First-principles data

With LDA, we obtain for TaPt (space group Pmma) a unit cell volume of 62.42 Å³ and a number of formula units Z of 2.
With r2SCAN, we obtain for Pt3Sn2 (space group Cmcm) a volume of the conventional unit cell of 377.8 Å³, a number of formula units Z of 4 and a volume per atom of 18.89 Å³.
Calculations on HfSeTe (space group I2₁2₁2₁) with HSE06 yield a volume of the conventional unit cell of 459.6 Å³ and a number of formula units Z of 4.
With r2SCAN, we obtain for Pd₅HgAs (space group P4/mmm) a unit-cell volume (Z = 1) of 114.1 Å³.